Simulation summary

Compound, Symmetry, Method, "ξ0 (clean limit, r2SCAN + any SOC correction) [nm]", "Product λ⟨ω²⟩ of EPC constant and mean square phonon frequency in r2SCAN, with any SOC correction [meV²]", "Logarithmic moment ω_log of the Eliashberg spectral function at the r2SCAN level, after any spin-orbit correction [meV]"
CuAl2-type Ta2Ni, I4/mcm, "Eliashberg theory (on r2SCAN's linear response, with PBEsol's spin-orbit correction)", 156, 166, 14.5